Computed values

According to r2SCAN+U, trigonal KNaNpCl6 in P-31c has a magnitude of e²qQ/h at the Na site of 0.335 MHz, a highest NQR transition frequency for Na of 0.168 MHz, a principal EFG component Vzz at the Cl site of 5.03 ×10²¹ V/m², an EFG asymmetry parameter η at the Cl site of 0.47, a magnitude of e²qQ/h at the Cl site of 9.93 MHz and a highest NQR transition frequency for Cl of 5.14 MHz. At the r2SCAN meta-GGA level, orthorhombic Ba2ZrO4 in Pbam shows a magnitude of e²qQ/h at the Zr site of 60.3 MHz and a highest NQR transition frequency for Zr of 16.1 MHz. At the r2SCAN+rVV10 level, K3SbS3 in P213 shows a magnitude of e²qQ/h at the S site of 24.1 MHz and a highest NQR transition frequency for S of 12.1 MHz. According to r2SCAN meta-GGA, LaSc2Mg3 in P4/mmm has a magnitude of e²qQ/h at the Sc site of 3.75 MHz and a highest NQR transition frequency for Sc of 0.805 MHz. According to r2SCAN meta-GGA, hexagonal Zr6TiGa2 in P-62m has a magnitude of e²qQ/h at the Ga site of 7.24 MHz and a highest NQR transition frequency for Ga of 3.62 MHz. At the r2SCAN meta-GGA level, orthorhombic MgPd8Al2 in Immm shows a magnitude of e²qQ/h at the Al site of 2.19 MHz and a highest NQR transition frequency for Al of 0.598 MHz. According to r2SCAN+rVV10, triclinic C38H30Ge2O2Pt in P-1 has a magnitude of e²qQ/h at the O site of 2.21 MHz and a highest NQR transition frequency for O of 0.653 MHz. At the r2SCAN meta-GGA level, trigonal ZrNi2P2 in P-3m1 shows a magnitude of e²qQ/h at the Ni site of 12.9 MHz, a highest NQR transition frequency for Ni of 6.43 MHz and a principal EFG component Vzz at the P site of -0.01 ×10²¹ V/m². At the r2SCAN+rVV10 level, triclinic C8H6F3NO in P-1 shows a magnitude of e²qQ/h at the N site of 2.90 MHz and a highest NQR transition frequency for N of 2.43 MHz. At the r2SCAN meta-GGA level, monoclinic MgRuZn6 in C2/m shows a magnitude of e²qQ/h at the Ru site of 35.2 MHz and a highest NQR transition frequency for Ru of 10.4 MHz. According to r2SCAN meta-GGA, Ba2GdPaO6 in C2/m has a magnitude of e²qQ/h at the Gd site of 138 MHz and a highest NQR transition frequency for Gd of 70.3 MHz. At the r2SCAN+rVV10 level, monoclinic AgSeS2O8 in C2/m shows a magnitude of e²qQ/h at the S site of 9.26 MHz and a highest NQR transition frequency for S of 4.81 MHz. At the r2SCAN meta-GGA level, orthorhombic ZnBeSe2 in Pna21 shows a magnitude of e²qQ/h at the Be site of 0.030 MHz and a highest NQR transition frequency for Be of 0.015 MHz. At the r2SCAN+rVV10 level, monoclinic C16H11NOS in Cc shows a magnitude of e²qQ/h at the N site of 4.53 MHz, a highest NQR transition frequency for N of 3.43 MHz, a principal EFG component Vzz at the S site of -21.2 ×10²¹ V/m², an EFG asymmetry parameter η at the S site of 0.92, a magnitude of e²qQ/h at the S site of 35.5 MHz and a highest NQR transition frequency for S of 20.1 MHz. According to r2SCAN+rVV10, triclinic C30H24Cl2N8O2 in P-1 has a magnitude of e²qQ/h at the Cl site of 68.5 MHz and a highest NQR transition frequency for Cl of 34.3 MHz. According to r2SCAN meta-GGA, hexagonal Mg3ZnGa3Ge2 in P-62m has a magnitude of e²qQ/h at the Zn site of 1.88 MHz, a highest NQR transition frequency for Zn of 0.565 MHz, a principal EFG component Vzz at the Ga site of -2.04 ×10²¹ V/m², an EFG asymmetry parameter η at the Ga site of 0.34, a magnitude of e²qQ/h at the Ga site of 8.43 MHz and a highest NQR transition frequency for Ga of 4.30 MHz. According to r2SCAN meta-GGA, V2PtN in R-3m has a magnitude of e²qQ/h at the N site of 0.028 MHz and a highest NQR transition frequency for N of 0.021 MHz. At the r2SCAN+U level, orthorhombic NiInGaO4 in Imma shows a magnitude of e²qQ/h at the In site of 43.3 MHz, a highest NQR transition frequency for In of 6.61 MHz, a principal EFG component Vzz at the Ga site of -1.35 ×10²¹ V/m², an EFG asymmetry parameter η at the Ga site of 0.62, a magnitude of e²qQ/h at the Ga site of 5.60 MHz and a highest NQR transition frequency for Ga of 2.98 MHz. According to r2SCAN+rVV10, triclinic C18H24CuN2O12 in P-1 has a magnitude of e²qQ/h at the Cu site of 65.7 MHz and a highest NQR transition frequency for Cu of 33.0 MHz. According to r2SCAN meta-GGA, IrZnGe2 in Cmcm has a magnitude of e²qQ/h at the Ge site of 25.8 MHz and a highest NQR transition frequency for Ge of 4.21 MHz. According to r2SCAN meta-GGA, hexagonal Ti2Mn3Ru in P63/mmc has a magnitude of e²qQ/h at the Mn site of 16.7 MHz, a highest NQR transition frequency for Mn of 4.56 MHz, a principal EFG component Vzz at the Ru site of -3.13 ×10²¹ V/m², an EFG asymmetry parameter η at the Ru site of 0.17, a magnitude of e²qQ/h at the Ru site of 34.8 MHz and a highest NQR transition frequency for Ru of 10.4 MHz. At the r2SCAN+rVV10 level, TlDyCdCl6 in P-31c shows a magnitude of e²qQ/h at the Cl site of 10.6 MHz and a highest NQR transition frequency for Cl of 5.68 MHz. At the r2SCAN meta-GGA level, monoclinic LiGe2O2(AsO4) in C2/c shows a magnitude of e²qQ/h at the Ge site of 27.8 MHz, a highest NQR transition frequency for Ge of 4.55 MHz, a principal EFG component Vzz at the As site of -22.9 ×10²¹ V/m², an EFG asymmetry parameter η at the As site of 0.15, a magnitude of e²qQ/h at the As site of 172 MHz and a highest NQR transition frequency for As of 86.3 MHz. At the r2SCAN meta-GGA level, monoclinic Pd8InGe2 in C2/m shows a magnitude of e²qQ/h at the Ge site of 28.3 MHz and a highest NQR transition frequency for Ge of 4.70 MHz.